Computed values

1. Cmcm Zr3AlN(010)/4H SiC(10-10) stack: r2SCAN+rVV10 closest atomic contact across the interface 2.23 Å, interface dipole (ID) -1.07 eV
2. Pbcn Mo2C(010)/R3m InGaZnO4(11-20) stack: r2SCAN+rVV10 closest atomic contact across the interface 2.06 Å, interface dipole (ID) 0.446 eV
3. Fm-3m Au(100)/I-42m Cu2CdSnS4(001) stack: r2SCAN+rVV10 closest atomic contact across the interface 2.67 Å, interface dipole (ID) 0.55 eV
4. P63/mmc PdTe(10-11)/P63mc CdSe(10-10) stack: r2SCAN+rVV10 closest atomic contact across the interface 2.57 Å, interface dipole (ID) -0.16 eV
5. Im-3m Na(110)/Fd-3m LaRu2(111) stack: r2SCAN+rVV10 closest atomic contact across the interface 2.99 Å
6. P6422 TaSi2(10-10) on R3m Ga3PO7(11-20): r2SCAN+rVV10 closest atomic contact across the interface 1.75 Å
7. Fm-3m Ag(100)/R-3m CdCN2(01-12) stack: r2SCAN+rVV10 closest atomic contact across the interface 2.39 Å, interface dipole (ID) 0.24 eV
8. Pm-3m TbMg(111) on Fm-3m HfO2(111): r2SCAN+rVV10 closest atomic contact across the interface 2.02 Å, interface dipole (ID) 0.140 eV
9. Im-3m K(111) on R-3m Bi2Se3(0001): r2SCAN+rVV10 closest atomic contact across the interface 3.20 Å, interface dipole (ID) -2.20 eV
10. I4/mmm In(101)/Pnma SrSnO3(001) stack: r2SCAN+rVV10 closest atomic contact across the interface 2.12 Å, interface dipole (ID) -0.420 eV
11. I41/a BaAu2O4(112) on F-43m InSb(110): r2SCAN+rVV10 closest atomic contact across the interface 1.96 Å, interface dipole (ID) 0.614 eV
12. Pnma PtSi(011) on P63/mmc NiSb(0001): r2SCAN+rVV10 closest atomic contact across the interface 2.26 Å